Computed values

monoclinic Cd2HgSeTe2 [Cm, #8] by Stillinger-Weber (force field) => cell volume (12 atoms) 380.8 Å³, volume per atom 31.74 Å³
Y2In2GaN5 [R-3m] by PET-OMAD-S (machine-learned potential) => unit cell volume (hexagonal axes, Z = 3) 377.4 Å³
hexagonal Rb2Na12Te7 [P-6, #174] by r²SCAN+rVV10 => cell volume (21 atoms) 653.1 Å³
orthorhombic HfCrP [Pnma, #62] by r²SCAN => unit cell volume 178.1 Å³, number of atoms in the cell 12
rhombohedral ZnInPS [R3m, #160] by r²SCAN => conventional cell volume (hexagonal axes) 275.3 Å³, number of formula units Z 3, volume per atom 22.94 Å³
rhombohedral NaTaO3 (sodium tantalum oxide) [R-3, #148] by r²SCAN => unit cell volume (hexagonal axes, Z = 6) 384.0 Å³
monoclinic NbSb2 (niobium diantimonide) [C2/m, #12] by PET-OMAD-S (machine-learned potential) => cell volume V 266.2 Å³, number of formula units Z 4
cubic Na7LiSe4 [P-43m, #215] by PET-OMat-S (machine-learned potential) => unit cell volume 309.1 Å³, number of atoms in the cell 12
monoclinic LaYbH2O4 [Pm, #6] by r²SCAN => cell volume V 93.82 Å³, number of atoms in the cell 8, volume per atom 11.73 Å³
cubic MgPtAgGa [F-43m, #216] by r²SCAN => cell volume (Z = 4) 252.8 Å³, volume per atom 15.80 Å³
SrCrCoPdP3 [Pnma] by r²SCAN => unit cell volume (Z = 4) 451.1 Å³
trigonal Pb3ZnSeTe3 [P3m1, #156] by r²SCAN => unit cell volume (8 atoms) 314.4 Å³